DFT results

Ni20Sn3B6 (Fm-3m) was studied in r2SCAN, where its CIELAB lightness L* equals 75, its CIELAB a* (+ red, − green) equals 3, its color parameter b* equals 4 and its C* value in CIELAB color space equals 5.
Hf8Si (I4/mmm) was studied in r2SCAN, where its density of states at the Fermi level equals 0.92 per eV per atom.
Measurements on NdVO4 (I41/amd) find a band gap of 3.72 eV (zircon, single crystal, optical absorption). Within r²SCANh, tetragonal neodymium vanadate (NdVO4) (I41/amd) (geometry optimized with r2SCAN) (remark: 4f levels left out) is found to have a calculated minimum direct band gap of 4.24 eV.
hexagonal BN(0001) on an AlSb(110) substrate was studied in r²SCAN+rVV10, where its separation work equals 0.22 J m⁻², its closest atomic contact across the interface equals 3.59 Å and its interfacial dipole energy equals -0.23 eV.